DFT results

Na2SnRuO6 (space group P21/c) by HSE06 => calculated least direct gap 0.89 eV
niobium manganese carbide Nb3Mn3C (space group I4_1md, No. 109) by r2SCAN => nearest neighbours (Nb–C) 2.19 Å, nearest neighbours (Mn–Mn) 2.42 Å
film of Nb(110) on BaB2Se6(001) by r²SCAN+rVV10 => shortest distance across 2.53 Å, interface dipole 0.710 eV
Mn-Co-Al compound Mn2CoAl (space group F-43m, No. 216) by r2SCAN => wavelength (dip in reflectance) 440 nm, reflectance (dip in reflectance) 47 %
non-crystalline Ge28Se36Si36 by r²SCAN+rVV10 (remark: a learned potential made the glass; this method failed its lab check; its conductivities tend to be low) => Allen-Feldman thermal conductivity at 300 K 0.236 W/(m K), thermal diffusivity at 300 K 0.159 mm²/s
C7H11N3O3 (space group P-1, No. 2) by HSE06 => calculated least direct gap 2.79 eV, calculated band gap with spin-orbit coupling 2.75 eV
GaIn3P2As2 (space group Amm2, No. 38), shear strain of +2.25% between the [100] and [010] directions by GW (G0W0@HSE06) => calculated band gap 0.94 eV
W-Co compound WCo3 (space group Pmmn, No. 59) by r²SCAN with spin–orbit coupling => magnetic anisotropy constant 1.62 MJ/m³, magnetic anisotropy energy 0.16 meV per magnetic atom
vacancy-ordered double perovskite Cs2WCl6 (space group Fm-3m) by r²SCAN+U+rVV10 and HSE06 => electronic permittivity 3.03, ionic permittivity 2.06, refractive index 1.74, birefringence 0.000, reflectance below the gap 0.073, electronic polarisability 25.6 Å³ per formula unit
Sb3AsS6 (space group Pmc21) by r²SCAN+rVV10 => electron density of states mass 0.68 m_e, effective density of conduction states at 300 K 1.4e+19 per cm³, distance to the next conduction band 0.12 eV, hole mass 1.7 m_e, hole density of states mass 3.4 m_e, effective density of valence states at 300 K 1.5e+20 per cm³
vanadium chromium arsenide VCrAs4 (space group Cm, No. 8) by r2SCAN => field gradient Vzz (V) 2.68 ×10²¹ V/m², field gradient's asymmetry (V) 0.38, quadrupole coupling size (V) 3.38 MHz, highest NQR line (V) 0.713 MHz, field gradient Vzz (Cr) -2.53 ×10²¹ V/m², field gradient's asymmetry (Cr) 0.31
OsMo2Te4 (space group P-1) by r²SCAN+rVV10 => bulk modulus 48 GPa